First-principles data

- tetragonal ordered CuIn₀.₅Al₀.₅Se₂ (I-42m), F_Se: r2SCAN with HSE06 band edges ZPL energy for hole capture by the 0 charge state 0.86 eV, classical hole capture barrier (q = 0) 0.13 eV
- Ca (111)/AlF₃ (01−12) interface: r2SCAN+rVV10 (remark: this method failed its lab check) W_sep 1.27 J/m^2, work of adhesion (capped at twice the metal surface energy) 1.12 J/m^2, Young's contact angle 0 degrees